| Formula | Symmetry | Functional | DOS at the Fermi level [per eV per atom] |
|---|---|---|---|
| La2Ir3AuSi4 | P-4m2 | r2SCAN meta-GGA | 0.48 |
| triclinic Co₁₉Ge₁₂ | P1, triclinic | r2SCAN meta-GGA | 0.47 |
| Mg2Zr4Ti | Cmmm | r2SCAN meta-GGA | 0.86 |
| orthorhombic ordered Hf₂.₅Ti₂.₅Sn₃ | Amm2, orthorhombic | r2SCAN meta-GGA | 0.58 |
| monoclinic La₅Rh₂Au₅ | C2/m, monoclinic | r2SCAN meta-GGA | 0.58 |
| Ba3Sr2Mg | Cmmm | r2SCAN meta-GGA | 0.91 |
| YMgIn | P-62m | r2SCAN meta-GGA | 0.13 |
| orthorhombic ordered Mg₁.₅Zn₁.₅Ga₄ | Immm, orthorhombic | r2SCAN meta-GGA | 0.31 |